Calculated properties

With r2SCAN, we obtain for orthorhombic Y2MgRu (Pnma) a (ρλ)_max (worst transport axis) of 38.7 ×10⁻¹⁶ Ω m².

Calculations on orthorhombic BiIn2Se4 (Imma) with r²SCAN+rVV10 yield a calculated band gap with SOC of 0.00 eV.

Calculations on NiP (Cmcm) with MS2 yield a ⟨vF⟩ of 6.852 10⁵ m/s.

Calculations on rhombohedral Li2BaMg2Ga2 (R-3m) with r2SCAN yield a 300 K lattice-scattering resistivity in the basal plane of 33.55 μΩ cm, a c-axis resistivity due to electron-phonon scattering at 300 K of 108.5 μΩ cm, an electron-phonon coupling strength λ of 0.608 and a mean free path of electrons at 300 K of 4.641 nm.